r2SCAN+U run on orthorhombic Mo₂O₃F (Cmcm) finished: stiffness coefficient c11 = 430 GPa, stiffness coefficient c12 = 41.0 GPa, stiffness coefficient c13 = 163 GPa, stiffness coefficient c22 = 295 GPa, stiffness coefficient c23 = 138 GPa, stiffness coefficient c33 = 399 GPa
DFT-r2SCAN run on monoclinic MgTi₂O₅ (magnesium dititanate) (P2₁) finished: stiffness coefficient c46 = 5.1 GPa
DFT-r2SCAN run on monoclinic Mg₂AlSi (P2₁/m) finished: stiffness coefficient c11 = 112 GPa, stiffness coefficient c12 = 36.6 GPa, stiffness coefficient c13 = 50.7 GPa, stiffness coefficient c22 = 146 GPa, stiffness coefficient c23 = 26.0 GPa, stiffness coefficient c33 = 60.0 GPa
DFT-r2SCAN run on orthorhombic Cr₂FeC₂ (Cmcm) finished: stiffness coefficient c44 = 72.9 GPa, stiffness coefficient c55 = 124 GPa, stiffness coefficient c66 = 167 GPa